Calculated properties

With r2SCAN meta-GGA, we obtain for Sc₂TiTa₂N₅ (R3̄m, #166) a crystal density of 8.97 g/cc, a formation energy with respect to competing phases of 79 meV per atom, an E_coh of 7.06 eV/atom and a DOS at the Fermi level of 0.17 per eV per atom.
With r2SCAN meta-GGA, we obtain for Ba₂CdAs₂ (Pm, #6) a crystal density of 5.52 g/cc, a formation energy with respect to competing phases of 45 meV per atom and an E_coh of 3.29 eV/atom.
Calculations on Hf₃P₄ (P3̄m1, #164) with r2SCAN+rVV10 yield a crystal density of 8.33 g/cc, an E_coh of 6.05 eV/atom and a DOS at the Fermi level of 0.287 per eV per atom.
Calculations on Ba₂ZnSi₃ (P6/mmm, #191) with r2SCAN+rVV10 yield a crystal density of 4.60 g/cc, a formation energy with respect to competing phases of -21 meV per atom, an E_coh of 3.95 eV/atom and a DOS at the Fermi level of 0.50 per eV per atom.
Calculations on CaTcN₂ (I4̄2d, #122) with r2SCAN meta-GGA yield a crystal density of 5.07 g/cc, a formation energy with respect to competing phases of 198 meV per atom, an E_coh of 5.02 eV/atom and a DOS at the Fermi level of 0.37 per eV per atom.
With r2SCAN+rVV10, we obtain for Ba₂VN₃ (Cmce, #64) a crystal density of 5.59 g/cc, a formation energy with respect to competing phases of -183 meV per atom and an E_coh of 5.32 eV/atom.
Calculations on Co₃B₂ (C2/m, #12) with r2SCAN meta-GGA yield a crystal density of 7.94 g/cc, a formation energy with respect to competing phases of 57 meV per atom, an E_coh of 5.48 eV/atom and a DOS at the Fermi level of 0.49 per eV per atom.
With r2SCAN meta-GGA, we obtain for Na₂PtP₂ (Cmcm, #63) a crystal density of 4.746 g/cc, an average nearest-neighbor distance ⟨d_NN⟩ of 2.538 Å, a cell parameter a of 5.776 Å, a unit-cell edge length b of 12.89 Å, a cell length c of 5.695 Å and an average Na-site bond length (first coordination sphere) of 3.253 Å.
With r2SCAN meta-GGA, we obtain for LiAl7O2N6 (Pbam) a crystal density of 3.14 g/cc, a formation energy with respect to competing phases of 9 meV per atom and an E_coh of 5.78 eV/atom.
With r2SCAN meta-GGA, we obtain for VNiSi2 (Pnma) a crystal density of 5.71 g/cc, a formation energy with respect to competing phases of 51 meV per atom, an E_coh of 5.14 eV/atom and a DOS at the Fermi level of 0.32 per eV per atom.
With r2SCAN meta-GGA, we obtain for Li₄Sr₃Si₂N₆ (C2/m, #12) a crystal density of 3.76 g/cc, a formation energy with respect to competing phases of 70 meV per atom and an E_coh of 4.32 eV/atom.
With r2SCAN meta-GGA, we obtain for Ta₆CN₂ (P3̄1m, #162) a crystal density of 15.47 g/cc, a formation energy with respect to competing phases of 21 meV per atom, an E_coh of 8.08 eV/atom and a DOS at the Fermi level of 0.30 per eV per atom.